First-principles data

Task: estimate the DFT-r2SCAN result for BiNbO4 (Cmc21).
Answer: Ps 47.0 μC/cm², switching energy barrier ΔE (upper limit) 8.7 meV atom⁻¹, upper bound on the polar well depth 8.7 meV atom⁻¹, upper limit of the intrinsic coercive field 3.2 MV/cm and energy of the nonpolar reference structure relative to the polar phase 8.7 meV atom⁻¹